With r2SCAN+rVV10, we obtain for the Fm3̄m TiN(100)/P6̄m2 InSe(0001) interface (remark: this method failed a lab check: work of separation) a work of separation of 0.520 J m-2.
Calculations on Sr₂TaIr₄Ge₃ (P4̄m2) with r²SCAN (remark: metallic, and in good metals electrons carry most of the heat) yield a B/G ratio of 2.35, a longitudinal sound velocity of 4.19 km/s, a vt of 2.19 km/s, a Debye-averaged speed of sound of 2.45 km/s, a Debye temperature (ΘD) of 272 K and a κL,min of 0.66 W/mK.